r²SCAN run on La3AlVS7 in P63 finished: rms displacement along one axis at 0 K (La) = 0.037 Å, rms displacement along one axis at 0 K (Al) = 0.051 Å, rms displacement along one axis at 0 K (V) = 0.044 Å, rms displacement along one axis at 0 K (S) = 0.052 Å
r²SCAN run on BLi3O8P2 in P-1 finished: rms displacement along one axis at 0 K (Li) = 0.089 Å, rms displacement along one axis at 0 K (B) = 0.052 Å, rms displacement along one axis at 0 K (P) = 0.040 Å, rms displacement along one axis at 0 K (O) = 0.057 Å
r²SCAN run on CoGe (cobalt monogermanide) in Pnma finished: rms displacement along one axis at 0 K (Co) = 0.038 Å, rms displacement along one axis at 0 K (Ge) = 0.037 Å
r²SCAN run on Cr2MoSi6 in C222 finished: rms displacement along one axis at 0 K (Mo) = 0.028 Å, rms displacement along one axis at 0 K (Cr) = 0.035 Å, rms displacement along one axis at 0 K (Si) = 0.045 Å
r²SCAN run on Li2ZrF6 in P-31m finished: rms displacement along one axis at 0 K (Li) = 0.087 Å, rms displacement along one axis at 0 K (Zr) = 0.036 Å, rms displacement along one axis at 0 K (F) = 0.063 Å
r2SCAN+U run on Ba4MnO12Sn3 in Im-3m finished: rms displacement along one axis at 0 K (Ba) = 0.034 Å, rms displacement along one axis at 0 K (Mn) = 0.035 Å, rms displacement along one axis at 0 K (Sn) = 0.028 Å, rms displacement along one axis at 0 K (O) = 0.059 Å
r2SCAN+rVV10 run on S3SiSn in P2_1/c finished: rms displacement along one axis at 0 K (Sn) = 0.048 Å, rms displacement along one axis at 0 K (Si) = 0.050 Å, rms displacement along one axis at 0 K (S) = 0.056 Å
r²SCAN run on As6Hf4O24Sr in R-3 finished: rms displacement along one axis at 0 K (Sr) = 0.055 Å, rms displacement along one axis at 0 K (Hf) = 0.030 Å, rms displacement along one axis at 0 K (As) = 0.036 Å, rms displacement along one axis at 0 K (O) = 0.064 Å
r²SCAN run on IrNa4O4 in I4/m finished: rms displacement along one axis at 0 K (Na) = 0.063 Å, rms displacement along one axis at 0 K (Ir) = 0.031 Å, rms displacement along one axis at 0 K (O) = 0.059 Å
r2SCAN+U run on CrF5Sr in C2/c finished: rms displacement along one axis at 0 K (Sr) = 0.040 Å, rms displacement along one axis at 0 K (Cr) = 0.039 Å, rms displacement along one axis at 0 K (F) = 0.072 Å
r2SCAN+rVV10 run on HgMgTe2 in I-42d finished: rms displacement along one axis at 0 K (Mg) = 0.064 Å, rms displacement along one axis at 0 K (Hg) = 0.048 Å, rms displacement along one axis at 0 K (Te) = 0.044 Å
r2SCAN+U run on CrO6SbZr in P4_2nm finished: rms displacement along one axis at 0 K (Cr) = 0.036 Å, rms displacement along one axis at 0 K (Zr) = 0.033 Å, rms displacement along one axis at 0 K (Sb) = 0.028 Å, rms displacement along one axis at 0 K (O) = 0.053 Å